formula & space group & system & theory & molecular-field Néel point from a linear-response calculation [K] & Weiss temperature from linear-response exchange parameters [K] & magnon band width W_mag (linear-response method) [meV] & spin-wave velocity (linear response) [km/s] \\
\hline
AgMg2O8P2 & I4cm & transition: Néel & r2SCAN linear response & 233 & -137 & 196 & 111.1 \\